Computed values

Compound, Symmetry, Case, Functional, Average volume per atom [Å³/atom]
ScHfIrPd, F-43m, -, mBEEF, 17.2
TaPt6Pb, Amm2, -0.5% biaxial strain in the (100) plane, PET-MAD-S 1.6 (machine-learned potential), 16.5